DFT results

formula  symmetry  system  functional  remark  result
PtSn(NH3)4Cl6  Cmce  -  HSE06  -  theoretical minimum vertical gap between the valence and conduction bands 3.26 eV; theoretical Eg (with SOC) 3.00 eV; theoretical smallest same-k valence-to-conduction gap with SOC 3.00 eV
BaSiTeO6  P312  at 600 K  r²SCAN  -  frequency at which the normalised accumulated lattice thermal conductivity for 100 nm crystallites reaches 50% 93 cm-1; frequency at which the normalised accumulated lattice thermal conductivity for 100 nm crystallites reaches 90% 308 cm-1
MgNiO₂  P4/mmm  T = 600 K  r2SCAN+U  -  lattice thermal conductivity κL in the a direction 20 W m⁻¹ K⁻¹; b-axis lattice thermal conductivity 20 W m⁻¹ K⁻¹; lattice thermal conductivity κl in the c direction 18 W m⁻¹ K⁻¹
FeRh₅  C2/m  -  r2SCAN with spin–orbit coupling  -  magnetic anisotropy constant K 0.89 MJ/m³; MAE 0.45 meV per magnetic atom
Bi₂Ca₂O₂S₃  C2/m  -  r²SCAN  -  shear modulus G 23.9 GPa; tensile modulus 62.1 GPa; negative ratio of transverse to axial strain 0.30; volumetric mass density 5.30 g/cm3; hydrostatic bulk modulus 42.1 GPa; A^U 3.6
InRbScTe₃  P2₁/m  -  r2SCAN+rVV10  -  main component Vzz of the EFG tensor at Rb -2.03 ×10²¹ V/m²; Rb-site field-gradient asymmetry parameter 0.58; absolute value of the nuclear quadrupole coupling constant of rubidium 6.55 MHz; highest NQR transition frequency for Rb 3.46 MHz; main component Vzz of the EFG tensor at Sc -1.11 ×10²¹ V/m²; Sc-site field-gradient asymmetry parameter 0.46
aluminum thiophosphate (AlPS₄)  P-42c  electrons  HSE06 with spin–orbit coupling  -  Seebeck coefficient at room temperature and a carrier concentration of 1e+18 cm⁻³ -530 μV/K; Seebeck coefficient at room temperature and a carrier concentration of 1e+19 cm⁻³ -333 μV/K; Seebeck coefficient at room temperature and a carrier concentration of 1e+20 cm⁻³ -151 μV/K; Seebeck coefficient at room temperature and a carrier concentration of 1e+21 cm⁻³ -44 μV/K
BaO₂SrTe₂Zn₂  P3m1  -  r2SCAN with spin–orbit coupling  -  r2SCAN gap with SOC 2.29 eV
Cd₃Mg₂O₆Zn  P2/m  -1.5% uniaxial deformation along [010], cell otherwise fixed  r²SCAN  -  theoretical Eg 0.83 eV
AcRh₃Sn₂  P6/mmm  -  r²SCAN  -  color coordinate L* 78; colour parameter a* 11; b* (CIELAB color) 10; C*ab 15
nitrosyl chloride (NOCl)  P2₁/c  -  r2SCAN+rVV10  -  N 2p electron count per atom (filled states) 2.5; centre of gravity of the occupied N 2p states with respect to the top of the valence band -7.64 eV; Cl 3p electron count per atom (filled states) 5.4; centre of gravity of the occupied Cl 3p states with respect to the top of the valence band -0.87 eV; O 2p electron count per atom (filled states) 3.7; centre of gravity of the occupied O 2p states with respect to the top of the valence band -8.08 eV
C₄H₁₀ClN  Pnma  -  r2SCAN+rVV10  -  absolute value of the nuclear quadrupole coupling constant of chlorine 6.09 MHz; highest NQR transition frequency for Cl 3.06 MHz
Nd₃O₁₂Sb₅  I-43m  121Sb Mössbauer spectrum  r²SCAN  -  ⟨δ⟩ relative to InSb -2.89 mm/s
Mg3Au2Al7  R-3m  -  r²SCAN  -  width of the hyperbolic region 0.00 eV; mean imaginary part of the interband dielectric function from 800 to 2500 nm 66
α-alumina  -  Mg-Mg pair (Mg_{Al}–Mg_{Al})  HSE06  -  (+/0) charge transition level above the VBM 0.18 eV; (+/0) charge transition level below the CBM 7.93 eV; (0/-) charge transition level above the VBM 0.85 eV; (0/-) charge transition level below the CBM 7.25 eV; (-/2-) charge transition level above the VBM 1.31 eV; (-/2-) charge transition level below the CBM 6.79 eV
C5H5N2NaO4  P-1  -  r2SCAN+rVV10  -  elastic stiffness C44 16.4 GPa; elastic stiffness C55 4.0 GPa; elastic stiffness C66 9.5 GPa; elastic stiffness C14 0.2 GPa; elastic stiffness C15 -0.1 GPa; elastic stiffness C16 0.3 GPa
Ag₆S₈TaV  P-4m2  -  r2SCAN+rVV10  -  linear strain along a (%) per 1% increase in volume 0.33; percent expansion of the c axis for 1% volume expansion 0.34
Hf3ZrO8  P2  -  r²SCAN  -  volumetric mass density 8.48 g/cm3; formation energy with respect to competing phases 31 meV/atom; cohesive energy of the solid 7.71 eV/atom
TiSi₂ on top of BP(110)  -  -  r2SCAN with HSE06 band edges  this method failed a lab check: a barrier's change between two contacts on one III–V crystal; this method failed a lab check: a barrier's change between two nitrides or other such compounds on Si or Ge  electron injection barrier 1.16 eV; hole injection barrier 0.783 eV
(110)-oriented NiPt₃ surface  Pmmm  thickness t = 6.6 Å  PBEsol+DMFT  -  max. long-lived d moment (PM state) 0.739 μ_B; largest instantaneous d-shell moment m_inst 1.078 μ_B
NaNdS₂  R-3m  -  r²SCAN  -  ε_inf 4.93; lattice contribution to the permittivity ε_latt 9.22; refraction index 2.22; Δn 0.284; sub-gap reflectivity R 0.144; αel 13.2 Å³ per formula unit
BBa₂Cl₁₇Zr₆  I4/m  -  r2SCAN+rVV10  -  main component Vzz of the EFG tensor at Ba -9.00 ×10²¹ V/m²; Ba-site field-gradient asymmetry parameter 0.00; absolute value of the nuclear quadrupole coupling constant of barium 51.3 MHz; highest NQR transition frequency for Ba 25.7 MHz; main component Vzz of the EFG tensor at B 0.051 ×10²¹ V/m²; B-site field-gradient asymmetry parameter 0.00
Pd₃Si₂  R-3m  +2.4% biaxial (0001) strain at constant perpendicular cell length  r²SCAN  -  electronic DOS in a window of about ±0.2 eV centered on the Fermi energy 0.462 states/eV per atom; E_strain 14.54 meV/atom; average in-plane normal stress (+ tensile, − compressive) 6.252 GPa
CrB-type manganese monoboride  -  +1% isotropic strain within the (001) plane  HISS  -  electronic DOS in a window of about ±0.2 eV centered on the Fermi energy 0.238 states/eV per atom; DOS spin polarization near EF -20.05 %; maximum site-projected spin moment 2.930 μ_B
BiCuSnTe₃  P2₁/m  -  r2SCAN+rVV10  -  centre of gravity of the occupied Sn 5s states with respect to the Fermi energy -6.63 eV; Sn 5p electron count per atom (filled states) 2.0; Te 5s electron count per atom (filled states) 1.8; centre of gravity of the occupied Te 5s states with respect to the Fermi energy -11.54 eV; Te 5p electron count per atom (filled states) 4.4; centre of gravity of the occupied Te 5p states with respect to the Fermi energy -3.06 eV
AlNi₉Y₂  Cmmm  -  r²SCAN  -  saturation magnetic polarisation Js 0.13 T; spin polarization at EF -43 %
CuScSe₂  P-42₁m  -  HSE06  without LO-TO splitting  highest-frequency Γ mode without LO–TO splitting 247 cm-1
Ni₅Pd  Cmmm  -  EAM (force field)  -  lowest optical phonon frequency at Γ (imaginary shown as negative) 147.3 cm-1
BaIrRhSb₂  I-4m2  -  r2SCAN+rVV10  -  main component Vzz of the EFG tensor at Ba -5.66 ×10²¹ V/m²; Ba-site field-gradient asymmetry parameter 0.00; absolute value of the nuclear quadrupole coupling constant of barium 32.3 MHz; highest NQR transition frequency for Ba 16.2 MHz; main component Vzz of the EFG tensor at Sb -5.53 ×10²¹ V/m²; Sb-site field-gradient asymmetry parameter 0.06
(11-2)-oriented Ga₃NiZr₂ surface  Cm  sites: 2  RPA, on RPBE's structures  -  adsorption energy of CO in the random phase approximation -1.84 eV
AlCuNiTi  F-43m  -1% isotropic strain within the (001) plane  HSE06  -  lowest optical phonon frequency at Γ (imaginary shown as negative) 132.2 cm-1
In₂SiTe  I-42d  temperature: 300  r2SCAN+rVV10  -  c-axis κ_lat at room temperature from first-principles Boltzmann transport (r²SCAN) 5.48 W m⁻¹ K⁻¹